DFT results

Crystal & Space group & Theory & Minimum optical phonon frequency ω$_{min}$ at the Γ point (imaginary modes negative) [1/cm] \\
\hline
tetragonal AlGa$_2$PAs$_2$ & I$\bar{4}$m2, #119 & DFT (PBEsol) & 80.29 \\